Simulation summary

With PBEsol, we obtain for Cu4SiGeTe6 in No. 8 a formation energy per atom of 0.0 eV/atom.

With r2SCAN, we obtain for Sc3S4 in No. 12 an elastic constant C44 of 46.5 GPa, an elastic constant C55 of 48.9 GPa, an elastic constant C66 of 59.7 GPa, an elastic constant C15 of 5.5 GPa, an elastic constant C25 of -5.2 GPa and an elastic constant C35 of 23.9 GPa.

With r²SCAN with HSE06 band edges, we obtain for F vacancy in SrZnPF in P4/nmm (in the growth that favours it most) a midgap formation energy of 0.42 eV.

Calculations on Y3TaPt12 in No. 123 with r2SCAN yield a L* of 82, a CIE 1976 a* coordinate of -1, a CIELAB b* (+ yellow, − blue) of -2 and a CIELAB chroma C* of 2.

Calculations on the (1 1 0) facet of Zr3PdZn2 in No. 123 (9.4 Å film) with HSE06 (remark: doubtful: it includes the strain energy of another functional's geometry) yield a surface formation energy of 1.7 J/m².

With r²SCAN+D3(BJ)-ATM, we obtain for the (1 1 0) facet of V3AsN in No. 63 (8.8 Å film) a mean density of states in a window of roughly ±0.2 eV centred on EF of 0.772 states/eV per atom.

Calculations on substitutional niobium on the tin site neighboring substitutional gallium on the tin site in rutile SnO2 in No. 136 with HSE06 yield a μ_spin(q = +1) of 1 μ_B and a μ_spin(q = 0) of 0 μ_B.

With r²SCAN+rVV10, we obtain for NpZrS4 in No. 12 a magnitude of the spin contribution to the neptunium magnetic moment in the presence of SOC of 2.74 μ_B.

With PBEsol, we obtain for Ca2CoO3 in No. 71 (on the lattice of Ca2MnO3) a mean density of states in a window of roughly ±0.4 eV centred on EF of 0.676 states/eV per atom and a maximum spin magnetic moment on a single atom of 2.474 μ_B.

Calculations on Bi2NiO6 in No. 58 (at 600 K) with r²SCAN+U yield a lattice thermal conductivity κL of 5.9 W/mK, an isotope-pure lattice thermal conductivity (LTC) of 5.9 W/mK, a lattice contribution to the thermal conductivity with 100 nm grains of 4.0 W/mK, a phonon thermal diffusivity Dph of 2.0 mm²/s, a volumetric specific heat at constant volume of 2.95 MJ/(m³ K) and an anharmonic linewidth/frequency (heat-capacity-weighted, %) of 2.6.

With r²SCAN with spin–orbit coupling, we obtain for electrons in the conduction band of SeS in No. 1 a thermopower at 900 K for a doping level of 1e+18 cm⁻³ of -742 μV/K, a thermopower at 900 K for a doping level of 1e+19 cm⁻³ of -544 μV/K, a thermopower at 900 K for a doping level of 1e+20 cm⁻³ of -349 μV/K and a thermopower at 900 K for a doping level of 1e+21 cm⁻³ of -173 μV/K.

With r2SCAN, we obtain for Sc2Ru5InSi2 in No. 127 a mean Bader charge on scandium atoms of 1.65 e, a mean Bader charge on ruthenium atoms of -1.04 e, a mean Bader charge on indium atoms of 0.36 e and a mean Bader charge on silicon atoms of 0.77 e.